Computed values

- Ca3Sn2O7 in Cmc21: HSE06 hybrid DFT unit cell volume (Z = 4) 624.0 Å³
- MgInB2C2 in Pmm2: PET-OMat-S (machine-learned potential) unit cell volume 71.76 Å³, number of formula units Z 1
- cesium hexafluorobromate in R-3m: rMS-RPBEl unit cell volume (hexagonal axes) 550.7 Å³, number of atoms in the cell 24
- CuAu3Ag6 in C2: MACE-MPA-0 (machine-learned potential) unit cell volume 349.4 Å³, number of formula units Z 2
- CaAuBi in P63mc: optB86b-vdW unit cell volume (Z = 2) 155.9 Å³
- Sr2NbZrO6 in P4/mmm: DFT (PBE) unit cell volume 139.8 Å³, number of formula units Z 1
- Rh3Pd3Sn2Ge in P-62m: r2SCAN meta-GGA unit cell volume (9 atoms) 144.9 Å³
- MoOsIr in Ama2: r2SCAN meta-GGA unit cell volume (Z = 4) 174.4 Å³
- Ag3CuAl4 in Pmmm: PET-OMat-S (machine-learned potential) unit cell volume 128.3 Å³, number of formula units Z 1
- SnSiO4 in Cmmm: DFT (PBE) unit cell volume 122.7 Å³, number of formula units Z 2
- Zn2GaSbO6 in R3: r2SCAN meta-GGA unit cell volume (hexagonal axes, Z = 3) 319.8 Å³
- Sc8OsSi7O28 in Cm: r2SCAN0 unit cell volume 1018 Å³, number of formula units Z 2
- TiWCoCu in Pm: SevenNet-0 (machine-learned potential) (remark: doubtful: it relaxed to a cell whose proportions differ from the given one's by over 8%) unit cell volume 108.8 Å³, number of atoms in the cell 8
- TiCo5 in Cmmm: r2SCAN meta-GGA unit cell volume 136.9 Å³, number of atoms in the cell 12, volume per atom 11.41 Å³
- Na4TiTeSe3 in Pnma: r2SCAN+rVV10 unit cell volume (36 atoms) 1037 Å³
- Bi2VTe5 in P-1: r2SCAN+rVV10 unit cell volume 1042 Å³, number of atoms in the cell 32, volume per atom 32.55 Å³
- Ba2ZrNbO6 in P4/mmm: MACE-MPA-0 (machine-learned potential) unit cell volume 148.8 Å³, number of formula units Z 1, volume per atom 14.88 Å³
- RbLaO2 in R-3m: WC unit cell volume (hexagonal axes, Z = 3) 232.6 Å³
- hafnium tritelluride in P21/m: BEEF-vdW unit cell volume 245.7 Å³, number of atoms in the cell 8, volume per atom 30.71 Å³
- Na3Sr3AlP4 in P63mc: r2SCAN+rVV10 unit cell volume 557.3 Å³, number of formula units Z 2
- ZnLaYAl in F-43m: PET-MAD-S 1.6 (machine-learned potential) unit cell volume 404.8 Å³, number of formula units Z 4, volume per atom 25.30 Å³
- BS in P2/m: r2SCAN meta-GGA unit cell volume (Z = 16) 436.5 Å³, volume per atom 13.64 Å³
- barium hexafluoroplumbate in R-3m: PBE0 unit cell volume (hexagonal axes) 387.6 Å³, number of atoms in the cell 24
- PdPb4 in Ccce: PET-OMAD-S (machine-learned potential) unit cell volume 541.1 Å³, number of formula units Z 4